First-principles data

GGA-PBEsol run on Cu2Co2TeO6 (space group C2/m) finished: conventional cell volume = 244.0 Å³, number of formula units Z = 2, volume per atom = 11.09 Å³
rSCAN run on AgCuAl2 (space group P-6m2) finished: cell volume V = 59.45 Å³, number of atoms in the cell = 4
GGA-PBEsol run on BaSrCaMoO6 (space group F-43m) finished: volume of the unit cell (40 atoms) = 568.7 Å³
r2SCAN+rVV10 run on Li6GeI8 (space group Fm-3m) finished: volume of the unit cell = 1706 Å³, number of atoms in the cell = 60, volume per atom = 28.44 Å³
rev-vdW-DF2 run on Mo4S2Se3Te3 (space group Pm) finished: volume of the unit cell = 261.7 Å³, number of atoms in the cell = 12
PET-OMat-S (machine-learned potential) run on BaCaMn4As4 (space group Pm) (remark: not the ground state) finished: unit cell volume = 202.8 Å³, number of formula units Z = 1
r2SCAN+rVV10 run on TiSiSe (space group P4/nmm) finished: unit cell volume = 98.64 Å³, number of formula units Z = 2, volume per atom = 16.44 Å³
r2SCAN+rVV10 run on C4H8Li2O8 (space group P-1) finished: conventional cell volume = 370.0 Å³, number of formula units Z = 2
PET-MAD-S 1.6 (machine-learned potential) run on rock-salt GeSe finished: volume of the conventional unit cell (Z = 4) = 179.3 Å³, volume per atom = 22.41 Å³
TM run on BaTi2N3 (space group Immm) finished: unit-cell volume = 160.2 Å³, number of formula units Z = 2, volume per atom = 13.35 Å³
GGA-PBEsol run on NaFeS2 (space group I-42d) finished: conventional cell volume (16 atoms) = 348.5 Å³
r²SCAN run on TiNBr (space group P4/nmm) finished: volume of the conventional unit cell (Z = 2) = 129.5 Å³, volume per atom = 21.58 Å³